First-principles data

Task: estimate the DFT-r2SCAN result for Li3TlSi (R3m, rhombohedral).
Answer: calculated VBM–CBM gap 0.0 eV

Q: What does DFT-HSE06 give for LaAuOSe (Cmme)?
A: The calculated VBM–CBM gap is 1.6 eV.

Task: estimate the DFT-PBE result for InAlO3 (R3m, rhombohedral).
Answer: calculated VBM–CBM gap 2.0 eV

Task: estimate the DFT-PBEsol result for perovskite potassium trifluorozincate (Pm-3m, cubic) (under an applied pressure of 6 GPa).
Answer: calculated VBM–CBM gap 3.8 eV